brownmillerite-type Al2Ca2O5
functional: DFT (r2SCAN)
maximum longitudinal piezoelectric modulus e: 0.50 C m⁻²
max. longitudinal piezo coefficient d: 2.8 pC/N
maximum shear piezoelectric coefficient d: 5.8 pC/N
hydrostatic d coefficient magnitude: 0.9 pC/N
maximum g33 over all directions: 26.8 mV m/N
largest electromechanical coupling k_t²: 0.9 %

LiMnFeF6 (lithium manganese iron fluoride) (#150)
functional: r2SCAN+U and HSE06
maximum longitudinal piezoelectric modulus e: 0.04 C m⁻²
max. longitudinal piezo coefficient d: 1.5 pC/N
maximum shear piezoelectric coefficient d: 6.6 pC/N
hydrostatic d coefficient magnitude: 0.0 pC/N
maximum g33 over all directions: 19.8 mV m/N
largest electromechanical coupling k_t²: 0.0 %

KCa4(BO3)3 (Ama2)
functional: DFT (r2SCAN)
maximum longitudinal piezoelectric modulus e: 0.29 C m⁻²
max. longitudinal piezo coefficient d: 2.7 pC/N
maximum shear piezoelectric coefficient d: 6.4 pC/N
hydrostatic d coefficient magnitude: 0.6 pC/N
maximum g33 over all directions: 16.5 mV m/N
largest electromechanical coupling k_t²: 0.3 %

CaFNSr (#160)
functional: DFT (r2SCAN)
maximum longitudinal piezoelectric modulus e: 0.80 C m⁻²
max. longitudinal piezo coefficient d: 11.9 pC/N
maximum shear piezoelectric coefficient d: 22.8 pC/N
hydrostatic d coefficient magnitude: 4.1 pC/N
maximum g33 over all directions: 65.1 mV m/N
largest electromechanical coupling k_t²: 3.4 %

HfZr3O8 (hafnium zirconium oxide) (#1)
functional: DFT (r2SCAN)
maximum longitudinal piezoelectric modulus e: 1.49 C m⁻²
max. longitudinal piezo coefficient d: 3.3 pC/N
maximum shear piezoelectric coefficient d: 8.1 pC/N
hydrostatic d coefficient magnitude: 8.1 pC/N
maximum g33 over all directions: 15.6 mV m/N
largest electromechanical coupling k_t²: 2.8 %